With DFT (r2SCAN), we obtain for tetragonal CaCuGe2Pt [I-4m2] a distance to the convex hull of 27 meV atom⁻¹, an E_coh per atom of 4.49 eV atom⁻¹, a D(E_F) of 0.42 per eV per atom, a Sommerfeld parameter γ from the bare DOS at E_F of 4.95 mJ/(mol K²), a density of 8.13 g/cm³ and a DFT+SOC formation energy of -0.593 eV atom⁻¹. Calculations on Ca3Ir4Al7 [C2/m] with DFT (r2SCAN) yield a distance to the convex hull of 113 meV atom⁻¹, an E_coh per atom of 4.99 eV atom⁻¹, a D(E_F) of 0.41 per eV per atom, a Sommerfeld parameter γ from the bare DOS at E_F of 13.6 mJ/(mol K²), a density of 7.01 g/cm³ and a DFT+SOC formation energy of -0.700 eV atom⁻¹. Calculations on orthorhombic ClK3O [Pnma] with r²SCAN+rVV10 yield a heat capacity at constant volume (50 K) of 51.5 J/(mol K), a heat capacity at constant volume (100 K) of 88.0 J/(mol K), a heat capacity at constant volume (200 K) of 112.0 J/(mol K), a heat capacity at constant volume (298 K) of 118.5 J/(mol K), a heat capacity at constant volume (600 K) of 123.0 J/(mol K) and a heat capacity at constant volume (1000 K) of 124.0 J/(mol K). With DFT (r2SCAN), we obtain for A-site-ordered perovskite Cu3NaO12Ru4 a vibrational entropy at 50 K of 12 J/(mol K), a vibrational entropy at 100 K of 72 J/(mol K), a vibrational entropy at 200 K of 222 J/(mol K), a vibrational entropy at 298 K of 358 J/(mol K), a vibrational entropy at 600 K of 658 J/(mol K) and a vibrational entropy at 1000 K of 902 J/(mol K). Calculations on D019 Co3W with r²SCAN, quasi-harmonic to first order, at constant pressure, with the electrons' part, if any yield a r2SCAN-calculated heat capacity Cp at 300 K of 94.4 J/(mol K). Calculations on PtInGe [R-3m] with DFT (r2SCAN) yield a distance to the convex hull of 38 meV atom⁻¹, an E_coh per atom of 4.42 eV atom⁻¹, a D(E_F) of 0.33 per eV per atom, a Sommerfeld parameter γ from the bare DOS at E_F of 2.31 mJ/(mol K²), a density of 10.62 g/cm³ and a DFT+SOC formation energy of -0.422 eV atom⁻¹. Calculations on monoclinic Cu2NiO2 [C2/c] with r²SCAN+U yield a vibrational entropy at 50 K of 15.5 J/(mol K), a vibrational entropy at 100 K of 44.5 J/(mol K), a vibrational entropy at 200 K of 93.0 J/(mol K), a vibrational entropy at 298 K of 130.5 J/(mol K), a vibrational entropy at 600 K of 208.0 J/(mol K) and a vibrational entropy at 1000 K of 269.0 J/(mol K). With DFT (r2SCAN), we obtain for MgRh2 [P63/mmc] a distance to the convex hull of 19 meV atom⁻¹, an E_coh per atom of 4.51 eV atom⁻¹, a D(E_F) of 0.65 per eV per atom, a Sommerfeld parameter γ from the bare DOS at E_F of 4.59 mJ/(mol K²) and a density of 8.12 g/cm³. Calculations on n = 3 Ruddlesden–Popper O10Sr4Ti3 with DFT (r2SCAN) yield a vibrational entropy at 50 K of 24 J/(mol K), a vibrational entropy at 100 K of 100 J/(mol K), a vibrational entropy at 200 K of 255 J/(mol K), a vibrational entropy at 298 K of 381 J/(mol K), a vibrational entropy at 600 K of 643 J/(mol K) and a vibrational entropy at 1000 K of 852 J/(mol K). Calculations on tetragonal AlPd6Te [P4/mmm] with DFT (r2SCAN) yield a distance to the convex hull of 64 meV atom⁻¹, an E_coh per atom of 4.21 eV atom⁻¹, a D(E_F) of 0.46 per eV per atom, a Sommerfeld parameter γ from the bare DOS at E_F of 8.64 mJ/(mol K²), a density of 10.55 g/cm³ and a DFT+SOC formation energy of -0.396 eV atom⁻¹. With DFT (r2SCAN), we obtain for rhombohedral Ni15Sr2Zn2 [R-3m] a distance to the convex hull of 47 meV atom⁻¹, an E_coh per atom of 4.04 eV atom⁻¹, a D(E_F) of 1.00 per eV per atom, a Sommerfeld parameter γ from the bare DOS at E_F of 44.8 mJ/(mol K²) and a density of 7.94 g/cm³. With r²SCAN+rVV10, we obtain for orthorhombic SbSc3Te2 [Immm] a vibrational entropy at 50 K of 29.4 J/(mol K), a vibrational entropy at 100 K of 86.4 J/(mol K), a vibrational entropy at 200 K of 172.2 J/(mol K), a vibrational entropy at 298 K of 228.0 J/(mol K), a vibrational entropy at 600 K of 330.6 J/(mol K) and a vibrational entropy at 1000 K of 406.2 J/(mol K). With PBEsol+DMFT, we obtain for a sheet of PtV2Te6 [C2/m] (1 layer) a γ of 74.628 mJ/(mol K²). Calculations on cubic Ba4Bi3O12Sr [Im-3m] with DFT (r2SCAN) yield a distance to the convex hull of 35 meV atom⁻¹, an E_coh per atom of 4.66 eV atom⁻¹, a D(E_F) of 0.14 per eV per atom, a Sommerfeld parameter γ from the bare DOS at E_F of 6.8 mJ/(mol K²), a density of 7.27 g/cm³ and a DFT+SOC formation energy of -2.045 eV atom⁻¹. With DFT (r2SCAN), we obtain for BaInTeO6 [P312] a distance to the convex hull of 121 meV atom⁻¹, an E_coh per atom of 4.34 eV atom⁻¹, a D(E_F) of 0.68 per eV per atom, a Sommerfeld parameter γ from the bare DOS at E_F of 14.40 mJ/(mol K²), a density of 5.38 g/cm³ and a DFT+SOC formation energy of -1.689 eV atom⁻¹. With PBEsol+DMFT, we obtain for monoclinic Hf3NbPd8 [C2/m] (lattice parameters set to NbV3Pd8 values) a γ of 17.09 mJ/(mol K²).